Computed values

post-perovskite MgGeO3 (Cmcm), interstitial H, in the growth that favours it most by r2SCAN with HSE06 band edges (remark: further charges may be stable) -> formation energy in the +1 charge state with the Fermi level at the valence band maximum -1.77 eV, formation energy in the -1 charge state with the Fermi level at the valence band maximum 7.91 eV
Ti3NbO8 (C2/m) by r2SCAN+U -> NN Ti–O separation 1.93 Å, NN Nb–O separation 1.98 Å
Fe3Ni2Pt4 (C2/m) by r²SCAN -> B_0 217 GPa
CsRbK2BeAs2 (R3m) by GGA-PBEsol -> lowest ω_opt(Γ) (< 0 if imaginary) 30.82 1/cm
CdInPS (R3m), Cd 3d core level, reference: cadmium, in space group 194 by r²SCAN -> binding energy below the valence band edge 404.48 eV, shift in binding energy -0.72 eV, initial-state contribution to the binding energy shift -1.68 eV, screening contribution to ΔE_B 0.96 eV
Sc6AsSe3S2 (C2/m) by r²SCAN -> plasma frequency ω_p 3.41 eV, RMS Fermi velocity 4.25 ×10⁵ m/s, bulk resistivity × electron mean free path 19.6 ×10⁻¹⁶ Ω m², smallest principal plasma frequency 2.60 eV, maximum plasma frequency 3.83 eV, resistivity–mean free path product along the best axis 16.2 ×10⁻¹⁶ Ω m²
amorphous Sn80Zr20 oxide by r2SCAN with HSE06's shift (remark: a learned potential made the glass) -> computed Tauc band gap 2.873 eV, n at 633 nm 2.080
Ba3MgMo2O9 (C2) by r2SCAN+U -> hull distance 12 meV atom⁻¹, density ρ 6.34 g/cm3
Gd3NiPdAgIn3 (P-6) by r²SCAN -> absolute value of eQV_zz/h at the nickel nucleus 11.0 MHz, highest zero-field quadrupole resonance frequency of the Ni nuclei 5.48 MHz, principal EFG component V_zz at the Pd site 14.1 ×10²¹ V/m², quadrupole asymmetry parameter for palladium 0.00, absolute value of eQV_zz/h at the palladium nucleus 225 MHz, highest zero-field quadrupole resonance frequency of the Pd nuclei 67.4 MHz
CaYCuZn (F-43m) by r²SCAN -> occupation n_4d per Y atom 2.6, centroid of the occupied Y 4d PDOS (E_F = 0) -1.58 eV, occupation n_3d per Cu atom 9.8, centroid of the occupied Cu 3d PDOS (E_F = 0) -2.83 eV, occupation n_3d per Zn atom 10, centroid of the occupied Zn 3d PDOS (E_F = 0) -7.25 eV
AuIn3O6 (P-1) by r²SCAN -> rms vibrational amplitude of gold along a single axis at T = 298 K 0.061 Å, rms vibrational amplitude of indium along a single axis at T = 298 K 0.068 Å, rms vibrational amplitude of oxygen along a single axis at T = 298 K 0.078 Å
glassy Si41Te59 by r²SCAN (remark: a learned potential made the glass) -> ε_s 11.785